DFT results

Formula & Symmetry & Theory & Result \\
\hline
Pd4Ba3P4 & C2/m & DFT (r2SCAN) & dNN(P–P) 2.30 Å; nearest-neighbour bond length d(Pd–P) 2.45 Å; nearest-neighbour bond length d(Ba–Pd) 3.29 Å \\
MoKCs2Br6 & Fm-3m & r2SCAN+U+rVV10 & nearest-neighbour bond length d(Mo–Br) 2.61 Å; nearest-neighbour bond length d(K–Br) 3.05 Å; nearest-neighbour bond length d(Cs–Br) 4.00 Å \\
RhMn4Ta & F-43m & DFT (r2SCAN) & dNN(Mn–Mn) 2.42 Å; nearest-neighbour bond length d(Mn–Rh) 2.86 Å; nearest-neighbour bond length d(Ta–Mn) 2.87 Å \\
Sc4Ca2As3O2 & I4/mmm & DFT (r2SCAN) & nearest-neighbour bond length d(Sc–O) 2.15 Å; nearest-neighbour bond length d(Ca–O) 2.42 Å; nearest-neighbour bond length d(Sc–As) 2.78 Å \\
Nb2Zr5 & I4/mmm & DFT (r2SCAN) & dNN(Nb–Nb) 2.78 Å; nearest-neighbour bond length d(Zr–Nb) 3.00 Å; dNN(Zr–Zr) 3.18 Å \\
AlWP & I4mm & DFT (r2SCAN) & nearest-neighbour bond length d(W–P) 2.52 Å; nearest-neighbour bond length d(W–Al) 2.60 Å \\
NpCs4Br7 & C2/m & r2SCAN+U & nearest-neighbour bond length d(Np–Br) 2.86 Å; nearest-neighbour bond length d(Cs–Br) 3.53 Å \\
IrPtBa2N2 & Pmmm & DFT (r2SCAN) & nearest-neighbour bond length d(Ir–N) 1.89 Å; nearest-neighbour bond length d(Pt–N) 1.92 Å; nearest-neighbour bond length d(Ba–N) 2.86 Å \\
Mo2VTa3 & P4/mmm & DFT (r2SCAN) & nearest-neighbour bond length d(Ta–Mo) 2.76 Å; nearest-neighbour bond length d(Ta–V) 2.79 Å \\
TiCrIr2B2 & P-62m & DFT (r2SCAN) & dNN(B–B) 1.73 Å; nearest-neighbour bond length d(Cr–B) 2.21 Å; nearest-neighbour bond length d(Ir–B) 2.25 Å; nearest-neighbour bond length d(Ti–B) 2.42 Å \\
Te & P63mc & r2SCAN+rVV10 & dNN(Te–Te) 3.04 Å \\
NaRb3Cs4F8 & R-3m & DFT (r2SCAN) & nearest-neighbour bond length d(Na–F) 2.64 Å; nearest-neighbour bond length d(Rb–F) 2.79 Å; nearest-neighbour bond length d(Cs–F) 2.93 Å \\
YLa3Te6 & Pnnm & r2SCAN+rVV10 & nearest-neighbour bond length d(Y–Te) 2.93 Å; nearest-neighbour bond length d(La–Te) 3.16 Å \\
Ca4Al2N & I41/amd & DFT (r2SCAN) & nearest-neighbour bond length d(Ca–N) 2.35 Å; dNN(Al–Al) 2.97 Å \\
Ga3PtLa & I-4m2 & DFT (r2SCAN) & dNN(Ga–Ga) 2.52 Å; nearest-neighbour bond length d(Pt–Ga) 2.56 Å; nearest-neighbour bond length d(La–Ga) 3.29 Å \\
Ta2ULiN4 & P2/m & DFT (r2SCAN) & nearest-neighbour bond length d(Ta–N) 2.14 Å; nearest-neighbour bond length d(Li–N) 2.18 Å; nearest-neighbour bond length d(U–N) 2.27 Å \\
AgZn2Ga8 & P-1 & DFT (r2SCAN) & nearest-neighbour bond length d(Zn–Ga) 2.61 Å; dNN(Ga–Ga) 2.69 Å; nearest-neighbour bond length d(Ag–Ga) 2.71 Å \\
LuNa3At6 & C2 & r2SCAN+rVV10 & nearest-neighbour bond length d(Lu–At) 3.08 Å; nearest-neighbour bond length d(Na–At) 3.21 Å \\
NpTl2Cs3Se6 & C2/m & r2SCAN+rVV10 & nearest-neighbour bond length d(Np–Se) 2.84 Å; nearest-neighbour bond length d(Tl–Se) 2.95 Å; nearest-neighbour bond length d(Cs–Se) 3.54 Å \\
MoNbTa & I4mm & DFT (r2SCAN) & nearest-neighbour bond length d(Nb–Mo) 2.77 Å; nearest-neighbour bond length d(Ta–Mo) 2.77 Å \\
C11H9FN2O5 & P-1 & r2SCAN+rVV10 & nearest-neighbour bond length d(H–O) 0.98 Å; nearest-neighbour bond length d(H–N) 1.02 Å; nearest-neighbour bond length d(C–H) 1.08 Å; nearest-neighbour bond length d(C–O) 1.23 Å; nearest-neighbour bond length d(C–F) 1.33 Å; dNN(C–C) 1.35 Å \\
Zn4AuRh & Immm & DFT (r2SCAN) & dNN(Zn–Zn) 2.44 Å; nearest-neighbour bond length d(Rh–Au) 2.74 Å \\
Fe3(SO4)4·2H2O & P21/c & r2SCAN+U & nearest-neighbour bond length d(H–O) 0.97 Å; nearest-neighbour bond length d(S–O) 1.46 Å; nearest-neighbour bond length d(Fe–O) 1.96 Å \\
C6H18B3Cl6N3Si3 & R3c & r2SCAN+rVV10 & nearest-neighbour bond length d(N–H) 1.01 Å; nearest-neighbour bond length d(H–C) 1.09 Å; nearest-neighbour bond length d(N–B) 1.43 Å; nearest-neighbour bond length d(Si–C) 1.84 Å; nearest-neighbour bond length d(Si–Cl) 2.07 Å \\
Sc4Ir2Si & R-3m & DFT (r2SCAN) & nearest-neighbour bond length d(Sc–Ir) 2.71 Å; nearest-neighbour bond length d(Sc–Si) 2.83 Å \\
Ba2USe2S2 & I4/mmm & r2SCAN+rVV10 & nearest-neighbour bond length d(U–S) 2.60 Å; nearest-neighbour bond length d(U–Se) 2.81 Å; nearest-neighbour bond length d(Ba–Se) 3.17 Å \\
TiCuAg & P4/nmm & DFT (r2SCAN) & nearest-neighbour bond length d(Ti–Cu) 2.65 Å; nearest-neighbour bond length d(Cu–Ag) 2.69 Å \\
TiMgLa2O6 & R-3 & DFT (r2SCAN) & nearest-neighbour bond length d(Ti–O) 1.96 Å; nearest-neighbour bond length d(Mg–O) 2.05 Å; nearest-neighbour bond length d(La–O) 2.40 Å \\
Rb4O6 & Fdd2 & DFT (r2SCAN) & dNN(O–O) 1.38 Å; nearest-neighbour bond length d(Rb–O) 2.75 Å \\
Sn2Rh5Y & Immm & DFT (r2SCAN) & nearest-neighbour bond length d(Rh–Sn) 2.57 Å; nearest-neighbour bond length d(Y–Rh) 2.95 Å \\
IrFe4Zr & F-43m & DFT (r2SCAN) & dNN(Fe–Fe) 2.43 Å; nearest-neighbour bond length d(Fe–Ir) 2.86 Å; nearest-neighbour bond length d(Zr–Fe) 2.86 Å \\
NiIr3 & R-3m & DFT (r2SCAN) & nearest-neighbour bond length d(Ni–Ir) 2.58 Å; dNN(Ir–Ir) 2.69 Å \\